Computed values

At the DFT-r2SCAN level, the (0001) facet of ReTi2Zr6 in R-3, No. 148 shows a workfunction of 3.10 eV.
According to DFT-r2SCAN, the (001) surface of MnCo2Ga3 in P4/mmm (ending in half a plane of Mn over Ga) has a workfunction of 3.75 eV.
At the DFT-r2SCAN level, the (001) facet of Al2PtIrLa in P4/nmm, No. 129 (outermost layer Pt, subsurface 2 Al) shows a workfunction of 4.58 eV.
According to DFT-r2SCAN, the (001) facet of ThSi (thorium monosilicide) in Pnma, No. 62 has a workfunction of 3.11 eV.
According to DFT-r2SCAN, the (10-12) surface of CaCuBi in P63/mmc has a workfunction of 3.47 eV.
According to HISS, the (10-10) surface of Zr2Ni4ZnAl in P-3m1 (14.1 Å film) has a workfunction of 3.69 eV.
According to DFT-r2SCAN, the (111) facet of In3Co in P42/mnm, No. 136 (outermost layer In, subsurface 2 In) has a workfunction of 4.30 eV.
According to DFT-r2SCAN, the (101) surface of LaNiAl6 in P4/mmm (no spin) has a workfunction of 3.56 eV.
According to DFT-PBEsol, the (110) facet of LiMgPdSn-type CoFeCrGe (4.0 Å film) (remark: doubtful) has a workfunction of 4.59 eV.
At the DFT-r2SCAN level, the (041) facet of W3B in Cmcm, No. 63 shows a workfunction of 4.45 eV.
At the DFT-r2SCAN level, the (110) facet of PtNbB in Cmcm, No. 63 (outermost layer half a layer of Pt, subsurface Nb) shows a workfunction of 4.44 eV.
At the DFT-r2SCAN level, the (110) facet of In2Sc5Te2 in Cmce, No. 64 (outermost layer half a layer of Sc, subsurface Sc and In) shows a workfunction of 3.36 eV.